DFT results

Calculations on zinc blende InP (F-43m) (at 2 GPa) with PBEsol+D3(BJ) yield a theoretical E_gap of 0.91 eV. In the lab, InP (F-43m) at ambient pressure shows a band gap of 1.35 eV (300 K).
Calculations on ErMgSn (I4/mmm) with PBE yield a volume of 25.2 A^3/atom.
With r2SCAN+SOC, we obtain for Cu3Sn (Fm-3m) (on the lattice of Cu3Al) a mean density of states in a window of roughly ±0.2 eV centred on EF of 0.176 states/eV per atom and a mean Fermi velocity ⟨vF⟩ of 13.78 10⁵ m/s.
With r2SCAN+D4, we obtain for HgO3Ti (C2/m) (remark: without LO-TO splitting) a top zone-centre optical mode of 757 cm-1.
Calculations on Mn2Se2O7 (C2) with HSE06 yield a theoretical minimum direct energy gap of 3.13 eV and a density ρ of 4.07 g cm⁻³.
With r2SCAN+U, we obtain for K2O9V4 (P-1) a largest atomic magnetic moment of 0.68 μB, a magnetic polarization J of 0.00 T and a FM stabilisation energy against the most favourable competing order of -13 meV per magnetic atom.
Calculations on IMoO6Tl (Pna21) with r2SCAN yield a density ρ of 5.95 g cm⁻³, an energy relative to the most stable decomposition products of 3 meV per atom and a cohesive energy per atom of 4.13 eV per atom.
Calculations on α-cristobalite O2Si (P41212) with r2SCAN, averaged at 300 K yield a mean hole effective mass mh* of 2.46 m0.
Calculations on Al3Cu2 (P-3m1) (+1% biaxial strain in the (0001) plane) with rVV10 yield a volume of 15.4 A^3/atom.
With r2SCAN+U, we obtain for CaMn4O8 (Cm) a largest atomic magnetic moment of 4.15 μB, a magnetic polarization J of 1.13 T and a FM stabilisation energy against the most favourable competing order of 3 meV per magnetic atom.
With PBE, we obtain for an ultrathin sheet of GaTe a harmonic mean of the directional hole effective masses of 0.337 m0.
Calculations on Ca2FeO6Tc (P21/c) with r2SCAN yield a largest atomic magnetic moment of 3.80 μB, a magnetic polarization J of 0.31 T and a spin polarization ratio at the Fermi energy (absolute value) of 100 %.